DFT results

C6H3ClF5N (P-1) by r2SCAN+rVV10 shifted to the HSE06 gap → refractive index at 589 nm for light polarized at 34° to b 1.46, refractive index at 589 nm for light polarized at 46° to a 1.75, refractive index at 589 nm at 32° to the c axis 1.77
GdHIBr (P6$_{3}$mc) by r2SCAN+rVV10 shifted to the HSE06 gap → ordinary index n$_{o}$ at 589 nm (E ⊥ c) 2.22, refractive index n in the crystallographic c direction at λ = 589 nm 2.17
BaPaTaS$_{6}$ (P$\bar{3}$1c) by r2SCAN+rVV10 shifted to the HSE06 gap → ordinary index n$_{o}$ at 589 nm (E ⊥ c) 3.02, refractive index n in the crystallographic c direction at λ = 589 nm 2.73
C$_{12}$H$_{20}$ClN$_{5}$ (P$\bar{1}$) by r2SCAN+rVV10 shifted to the HSE06 gap → refractive index at 589 nm for light polarized at 26° to b 1.56, refractive index at 589 nm at 39° to the c axis 1.76, refractive index at 589 nm for light polarized at 50° to a 1.83
K2AgH3 (Cmce) by r2SCAN shifted to the HSE06 gap → n (E ∥ a, λ = 589 nm) 1.97, RI at 589 nm (along b) 1.92, refractive index n in the crystallographic c direction at λ = 589 nm 1.95
CsRb2CaBr5 (Immm) by r2SCAN+rVV10 shifted to the HSE06 gap → n (E ∥ a, λ = 589 nm) 1.68, RI at 589 nm (along b) 1.67, refractive index n in the crystallographic c direction at λ = 589 nm 1.68
BaMnSbF (P4/nmm) by r2SCAN+rVV10 shifted to the HSE06 gap → ordinary index n$_{o}$ at 589 nm (E ⊥ c) 3.20, refractive index n in the crystallographic c direction at λ = 589 nm 2.93
BaFeCd2H8 (P-3m1) by r2SCAN shifted to the HSE06 gap → ordinary index n$_{o}$ at 589 nm (E ⊥ c) 2.25, refractive index n in the crystallographic c direction at λ = 589 nm 2.26